Crystal; Symmetry; Method; Result
trigonal EuMn2O8; P-3m1, #164; r2SCAN+rVV10; "nearest neighbours (Mn–O) 1.57 Å; nearest neighbours (Eu–O) 2.34 Å"
Rb3Cu8S6; C2/m; r2SCAN meta-GGA; "mean Bader basin volume (Rb) 26.2 Å³; mean Bader basin volume (Cu) 12.7 Å³; mean Bader basin volume (S) 24.3 Å³"
triclinic C16H19NO3; P-1, #2; r2SCAN+SOC; "valence spin splitting 0.00 meV; valence spin splitting coefficient α 0.00 eV Å; conduction spin splitting 0.00 meV; conduction spin splitting coefficient α 0.00 eV Å"
BaAu11Al; C2/m; r2SCAN meta-GGA; "interband ε2 (3 eV) 8.0; interband ε2 (5 eV) 5.2"